## orthorhombic AgNi$_2$GaF$_8$ (space group Cmmm)
WC results
remark: other calculations of this phase find no net moment
total spin moment: 4.00 μB per formula unit

## orthorhombic Sc$_4$Mg$_2$Hf (space group Cmmm)
r2SCAN results
net moment per formula unit: 0.00 μB